First-principles data

CaBeB14 (space group Imma, No. 74) | r2SCAN | electrons per atom (filled shells, B 2p): 2.4 | band centre from the valence band top (filled shells, B 2p): -4.91 eV
LaNi2Ge3 (space group I4/mmm) | r2SCAN | electrons per atom (filled shells, Ge 4s): 1.4 | band centre from the Fermi level (filled shells, Ge 4s): -8.76 eV | electrons per atom (filled shells, Ge 4p): 2.8 | band centre from the Fermi level (filled shells, Ge 4p): -3.26 eV
C18H17N3O2 (space group P-1, No. 2) | r2SCAN+rVV10 | electrons per atom (filled shells, C 2p): 2.8 | band centre from the valence band top (filled shells, C 2p): -4.65 eV | electrons per atom (filled shells, H 1s): 0.7 | band centre from the valence band top (filled shells, H 1s): -5.30 eV | electrons per atom (filled shells, O 2p): 4.4 | band centre from the valence band top (filled shells, O 2p): -3.64 eV
LaNi6Ga6 (space group Immm, No. 71) | r2SCAN | electrons per atom (filled shells, Ga 4s): 1.2 | band centre from the Fermi level (filled shells, Ga 4s): -6.66 eV | electrons per atom (filled shells, Ga 4p): 2.2 | band centre from the Fermi level (filled shells, Ga 4p): -3.94 eV
Ca3Au9Sb2 (space group Immm, No. 71) | r2SCAN | electrons per atom (filled shells, Au 5d): 9.8 | band centre from the Fermi level (filled shells, Au 5d): -4.54 eV | electrons per atom (filled shells, Sb 5s): 1.8 | band centre from the Fermi level (filled shells, Sb 5s): -9.56 eV | electrons per atom (filled shells, Sb 5p): 3.8 | band centre from the Fermi level (filled shells, Sb 5p): -3.76 eV
Mn2PdO6 (space group P-31m, No. 162) | r2SCAN+U+rVV10 | electrons per atom (filled shells, Mn 3d): 4.8 | band centre from the valence band top (filled shells, Mn 3d): -3.81 eV | electrons per atom (filled shells, Pd 4d): 7.9 | band centre from the valence band top (filled shells, Pd 4d): -3.58 eV | electrons per atom (filled shells, O 2p): 4.8 | band centre from the valence band top (filled shells, O 2p): -3.00 eV
KGdSiS4 (space group P2_1, No. 4) | r2SCAN+rVV10 | electrons per atom (filled shells, K 3p): 6.0 | band centre from the valence band top (filled shells, K 3p): -12.68 eV | electrons per atom (filled shells, Gd 5d): 1.7 | electrons per atom (filled shells, Gd 4f): 7.1 | band centre from the valence band top (filled shells, Gd 4f): -4.08 eV | electrons per atom (filled shells, Si 3p): 2.2
Rb4IBr2Cl (space group Imma, No. 74) | r2SCAN+rVV10 | electrons per atom (filled shells, Cl 3p): 5.8 | band centre from the valence band top (filled shells, Cl 3p): -1.02 eV
Ti2RhSi2 (space group C2/m, No. 12) | r2SCAN | electrons per atom (filled shells, Ti 3d): 2.9 | band centre from the Fermi level (filled shells, Ti 3d): -1.84 eV | electrons per atom (filled shells, Rh 4d): 8.4 | band centre from the Fermi level (filled shells, Rh 4d): -3.61 eV | electrons per atom (filled shells, Si 3p): 3.0 | band centre from the Fermi level (filled shells, Si 3p): -3.82 eV
CaCuGe2O6 (space group C2/c, No. 15) | r2SCAN+U | electrons per atom (filled shells, O 2p): 5.1 | band centre from the valence band top (filled shells, O 2p): -2.35 eV
Au8ZnAl2 (space group C2/m) | r2SCAN | electrons per atom (filled shells, Au 5d): 9.7 | band centre from the Fermi level (filled shells, Au 5d): -4.98 eV | electrons per atom (filled shells, Zn 3d): 10 | band centre from the Fermi level (filled shells, Zn 3d): -7.58 eV | electrons per atom (filled shells, Al 3p): 2.5 | band centre from the Fermi level (filled shells, Al 3p): -4.71 eV
La4CuAl3 (space group P4/mmm, No. 123) | r2SCAN | electrons per atom (filled shells, La 5d): 2.3 | band centre from the Fermi level (filled shells, La 5d): -1.75 eV | electrons per atom (filled shells, La 4f): 0.2 | band centre from the Fermi level (filled shells, La 4f): -1.06 eV | electrons per atom (filled shells, Cu 3d): 9.7 | band centre from the Fermi level (filled shells, Cu 3d): -2.87 eV